compound	space group	theory	result
HfNbPt2Ge2	Pmn21	PBEsol	unit cell volume 192.7 Å³; number of formula units Z 2
V3Mg2O8	C2/m	r2SCAN	unit cell volume 267.4 Å³; number of atoms in the cell 26
SnOS	P213	LDA	unit cell volume (12 atoms) 183.7 Å³
Cd3SeTe2	P-3m1	PBEsol	unit cell volume (6 atoms) 152.8 Å³
Pt2LaGe	Pnma	PET-OMAD-S (machine-learned potential)	unit cell volume (16 atoms) 310.8 Å³
SnInBa	P3m1	r2SCAN	unit cell volume 106.8 Å³; number of atoms in the cell 3
Y2CoZnC	P4/mmm	SCAN+rVV10	unit cell volume 88.29 Å³; number of atoms in the cell 5
ZnY2O4	R3m	MACE-MPA-0 (machine-learned potential)	unit cell volume (hexagonal axes) 312.8 Å³; number of formula units Z 3